[r²SCAN+U] Mo₂CuLi₃O₈ (space group R3, no. 146), (213̄1) surface plane, on: cation: E_ads(CO) on a metal or metalloid ion = -1.43 eV, E_ads(H₂O) on a metal or metalloid ion = -0.89 eV, adsorption energy difference (CO minus H₂O) at a metal or metalloid cation site = -0.53 eV
[r²SCAN+U] Ti₅PtO₁₂ (space group F222, no. 22), (131) surface plane, on: cation: E_ads(CO) on a metal or metalloid ion = -1.81 eV, E_ads(H₂O) on a metal or metalloid ion = -1.56 eV, adsorption energy difference (CO minus H₂O) at a metal or metalloid cation site = -0.26 eV